First-principles data

Within r2SCAN, Sr3Al3Ge2SbO14 in P321 is found to have a magnitude of CQ(Al) of 8.13 MHz, a highest zero-field quadrupole resonance frequency of the Al nuclei of 2.44 MHz, an electric field gradient (EFG) Vzz at germanium nuclei of -5.94 ×10²¹ V/m², an asymmetry parameter of the electric field gradient at Ge of 0.00, a magnitude of CQ(Ge) of 28.1 MHz and a highest zero-field quadrupole resonance frequency of the Ge nuclei of 4.69 MHz.

Within r2SCAN, SrMgZn2 in No. 194 is found to have a magnitude of CQ(Mg) of 9.86 MHz, a highest zero-field quadrupole resonance frequency of the Mg nuclei of 2.96 MHz, an electric field gradient (EFG) Vzz at zinc nuclei of 4.41 ×10²¹ V/m², an asymmetry parameter of the electric field gradient at Zn of 0.00, a magnitude of CQ(Zn) of 13.0 MHz and a highest zero-field quadrupole resonance frequency of the Zn nuclei of 3.90 MHz.

Within r²SCAN+U, Ba3Cr2ZrO9 in C2 is found to have a magnitude of CQ(Zr) of 8.26 MHz and a highest zero-field quadrupole resonance frequency of the Zr nuclei of 2.42 MHz.

Mg30CoHfO32 in P4/mmm was studied in r²SCAN+U, where its magnitude of CQ(Hf) equals 362 MHz and its highest zero-field quadrupole resonance frequency of the Hf nuclei equals 72.8 MHz.

Within r2SCAN, Hf4Rh3Cu in I4/mmm is found to have a magnitude of CQ(Cu) of 3.82 MHz and a highest zero-field quadrupole resonance frequency of the Cu nuclei of 1.91 MHz.

Within r²SCAN+rVV10, RbKHg2As2 in No. 164 is found to have a magnitude of CQ(K) of 0.546 MHz, a highest zero-field quadrupole resonance frequency of the K nuclei of 0.273 MHz, an electric field gradient (EFG) Vzz at arsenic nuclei of -21.5 ×10²¹ V/m², an asymmetry parameter of the electric field gradient at As of 0.00, a magnitude of CQ(As) of 162 MHz and a highest zero-field quadrupole resonance frequency of the As nuclei of 80.8 MHz.

Within r2SCAN, BaCr2AsO10 in No. 2 is found to have a magnitude of CQ(As) of 99.4 MHz and a highest zero-field quadrupole resonance frequency of the As nuclei of 52.3 MHz.

CsLiAgCl3 in Cmcm was studied in r²SCAN+rVV10, where its magnitude of CQ(Li) equals 0.043 MHz, its highest zero-field quadrupole resonance frequency of the Li nuclei equals 0.022 MHz, its electric field gradient (EFG) Vzz at silver nuclei equals 2.05 ×10²¹ V/m² and its asymmetry parameter of the electric field gradient at Ag equals 0.61.